Q: What does r2SCAN give for TiRh2Au (P4/mmm)?
A: The local magnetic moment on Ti is -0.10 μ_B, the local magnetic moment on Rh is 0.27 μ_B and the local magnetic moment on Au is 0.07 μ_B.

Task: estimate the HISS result for Li4H16Sb3PC4O12 (P1) (in the Li4H16As3PC4O12 lattice).
Answer: calculated band gap E_g 6.16 eV

Q: What does r²SCAN+rVV10 with HSE06 band edges give for L-Mg2NF (001)/NaCl-type neodymium nitride (100) (remark: 4f levels left out)?
A: The barrier height for holes going from Mg2NF to NdN is -1.20 eV and the barrier height for electrons going from NdN to Mg2NF is 1.98 eV.

Task: estimate the r2SCAN result for CaSnGeO5 (C2/c).
Answer: low-frequency dielectric constant 13.3

Task: estimate the r2SCAN result for Hf6CoPt2 (Amm2).
Answer: real part of the relative permittivity at 633 nm -1.6 and imaginary dielectric function ε_2(633 nm) 19

Task: estimate the r²SCAN + spin-orbit coupling result for n-type carriers in LaBiO2Te (I4mm) (remark: The undoped crystal's own electrons and holes change the coefficient by 10 μV/K or more up to 10¹⁹ per cm³ at 900 K, and the second set's often at heavier doping and lower temperature too. Those values hang on the gap, and on giving electrons and holes the same relaxation time. r2SCAN usually makes a gap too narrow. HSE06 gives these bands a gap of 1.01 eV).
Answer: Seebeck coefficient at 600 K and a carrier concentration of 1e+18 cm⁻³ -489 μV K⁻¹, Seebeck coefficient at 600 K and a carrier concentration of 1e+19 cm⁻³ -304 μV K⁻¹, Seebeck coefficient at 600 K and a carrier concentration of 1e+20 cm⁻³ -175 μV K⁻¹ and Seebeck coefficient at 600 K and a carrier concentration of 1e+21 cm⁻³ -70 μV K⁻¹

Task: estimate the r2SCAN result for Ni3InSi2 (P6/mmm).
Answer: calculated density 6.968 g/cm³, avg. NN distance r_NN 2.388 angstrom, lattice parameter along the a axis 5.093 angstrom, unit cell dimension c 3.682 angstrom and average of the 6 shortest interatomic distances from the In site 2.546 angstrom

Task: estimate the r²SCAN+rVV10 result for Fr2AgAmI6 (Fm-3m).
Answer: modulus of the Am atomic spin moment with SO coupling 5.93 μ_B and total spin magnetic moment with spin-orbit coupling 5.89 μB per formula unit

Task: estimate the r²SCAN+rVV10 shifted to the HSE06 gap result for Si2O3(OH)2 (C2).
Answer: long-wavelength refractive index 1.46, optical permittivity ε_opt 2.14, refractive index at a wavelength of 589 nm 1.47, birefringence in the long-wavelength limit 0.019, birefringence at a wavelength of 589 nm 0.019 and reciprocal dispersive power 91

Task: estimate the HSE06 result for CsErMnCl6 (P312) (remark: 4f levels left out).
Answer: calculated minimum direct band gap 5.62 eV

Q: What does r2SCAN give for La2RhPt3P4 (P-4m2)?
A: The electric field gradient (EFG) V_zz at lanthanum nuclei is -2.07 ×10²¹ V/m², the lanthanum electric field gradient (EFG) asymmetry parameter is 0.13, the absolute value of the nuclear quadrupole coupling constant of lanthanum is 10.3 MHz, the highest nuclear quadrupole resonance frequency of lanthanum is 2.21 MHz, the electric field gradient (EFG) V_zz at rhodium nuclei is -4.29 ×10²¹ V/m² and the rhodium electric field gradient (EFG) asymmetry parameter is 0.01.

Q: What does HSE06 give for NH4LiSeO4 (Pna21)?
A: The calculated band gap E_g is 6.14 eV.

Q: What does r2SCAN give for Sc3NSe (Cmcm)?
A: The plasma frequency ω_p is 3.29 eV, the root mean square (RMS) electron velocity on the Fermi surface is 3.46 ×10⁵ m/s, the product of resistivity and mean free path is 16.1 ×10⁻¹⁶ Ω m², the ω_p,min is 2.79 eV, the maximum Drude plasma frequency is 3.90 eV and the ρλ product along the best axis is 11.5 ×10⁻¹⁶ Ω m².

Q: What does r²SCAN+U give for SrLaMnTaO6 (Pc) (at 300 K)?
A: The cubic-to-harmonic force ratio in percent at classical thermal displacements is 15, the percentage share of four-phonon interactions in the scattering of heat-conducting phonons is 7 and the coherence contribution to lattice thermal conductivity in percent is 15.

Q: What does LDA (VWN) give for Fe2AgAl3 (P4/mmm)?
A: The net magnetic moment μ is 0.11 μB/atom.

Task: estimate the rVV10 result for Hf2ZrS2Se4 (C2/m).
Answer: hole effective mass m_h* harmonically averaged over directions 0.510 m_0, Voigt–Reuss–Hill shear modulus 23.32 GPa, E_VRH 57.62 GPa and VRH Poisson's ratio 0.235

Task: estimate the r²SCAN + spin-orbit coupling result for HgBeTe2 (P-4m2).
Answer: magnitude of the valence-band spin splitting 0.00 meV, spin-splitting parameter α of the valence band 0.12 eV Å, spin-splitting energy ΔE (CB) 6 meV and spin-splitting strength α in the conduction band 0.26 eV Å

Q: What does r²SCAN+rVV10 give for C15H24CrN3 (R3)?
A: The modulus of rigidity is 5.8 GPa, the E is 15.0 GPa, the negative ratio of transverse to axial strain is 0.29, the calculated density is 1.34 g/cm³, the inverse volume compressibility is 11.7 GPa and the A_U is 1.8.

Q: What does r²SCAN+U give for LiNiO2 (C2/m)?
A: The Ni–O nearest-neighbor distance is 1.89 angstrom and the Li–O nearest-neighbor distance is 2.09 angstrom.

Task: estimate the r2SCAN result for BaLi2SiTe3Se (Cm) (remark: without LO-TO splitting).
Answer: top zone-centre optical mode 398 cm^-1

Task: estimate the r2SCAN result for the Mössbauer signal from 119Sn nuclei in Ca2SnN (P21/m).
Answer: chemical isomer shift of tin relative to SnO2 or CaSnO3 2.49 mm/s, quadrupolar splitting for Sn 2.02 mm/s, electric field gradient (EFG) V_zz at tin nuclei -23.2 ×10²¹ V/m² and tin electric field gradient (EFG) asymmetry parameter 0.56

Task: estimate the r²SCAN+rVV10 with HSE06 band edges result for a vacancy on the S sublattice in DyPSe3S (P-1) (remark: further charges may be stable).
Answer: 0–0 transition energy for electron capture starting from charge state +1 1.38 eV, Franck–Condon relaxation energy on electron trapping by the +1 charge state 0.46 eV, E_em (radiative e⁻ capture, initial charge +1) 0.92 eV and full width at half maximum of the emission band at 300 K for electron capture at charge +1 0.39 eV

Q: What does r²SCAN+U give for Ca3VO4 (I4/mmm)?
A: The atomic volume is 12.8 Å3/atom.

Task: estimate the r²SCAN+rVV10 result for C3H5LiO2 (P21/c).
Answer: electron effective mass parallel to the layers 2.8 m_0, electron effective mass m_n* (density of states) 4.7 m_0, conduction-band effective DOS at 300 K 2.6e+20 cm⁻³, energy separation between the two lowest conduction bands 0.07 eV, m_h* 31 m_0 and hole eff. mass (in-plane) 24 m_0

Task: estimate the LDA result for a neutral S-on-Se antisite (site 3 of 3) in Nb2SSe3 (P-6m2) (36-atom cell).
Answer: near-Fermi-level density of states (DOS, window half-width ≈ 0.4 eV) 0.746 states/eV per atom

Q: What does r2SCAN give for Mg2NiAg (P4/mmm)?
A: The average Bader volume of Mg is 5.8 Å3, the average Bader volume of Ni is 24.6 Å3 and the average Bader volume of Ag is 27.5 Å3.

Q: What does r²SCAN + spin-orbit coupling give for n-type carriers in Ba3MoO6 (P21/c)?
A: The largest ratio of power factor to scattering time at 300 K is 12 ×10¹⁰ W/(m K² s), the largest ratio of power factor to scattering time at 600 K is 27 ×10¹⁰ W/(m K² s) and the largest ratio of power factor to scattering time at 900 K is 34 ×10¹⁰ W/(m K² s).

Task: estimate the r2SCAN result for IrPdAl4 (C2/m).
Answer: L* (CIELAB colour) 75, CIELAB a* (+ red, − green) -1, b* value 1 and CIE 1976 a,b chroma 1

Task: estimate the r2SCAN result for CuZnGaSe3 (Cm).
Answer: mean ε_∞ 8.58

Q: What does r2SCAN give for BaMgPd2Ga2 (P-3m1)?
A: The optical reflectivity R at 450 nm is 46 %, the optical reflectivity R at 550 nm is 65 %, the optical reflectivity R at 633 nm is 65 % and the optical reflectivity R at 650 nm is 64 %.

Q: What does r²SCAN+rVV10 give for AgAlTeS (I212121)?
A: The electron effective mass m_n* (density of states) is 0.23 m_0, the conduction-band effective DOS at 300 K is 2.8e+18 cm⁻³, the energy separation between the two lowest conduction bands is 1.39 eV, the m_h* is 0.62 m_0, the density of states effective mass of holes is 0.67 m_0 and the effective valence band density of states (300 K) is 1.4e+19 cm⁻³.

Q: What does HSE06 give for Pd3Au2Sn3 (R-3m)?
A: The calculated band gap E_g is 0.00 eV.